First-principles data

compound, space group, method, cell volume per atom [A^3/atom]
magnesium acetylide, I4/mmm, DFT (PBE), 12.5